DFT results

PET-OMat-S (machine-learned potential) predicts that scandium hafnium silicide (ScHfSi) (P6₃/mmc, No. 194) has a conventional cell volume of 111.5 Å³, a number of formula units Z of 2 and a volume per atom of 18.59 Å³.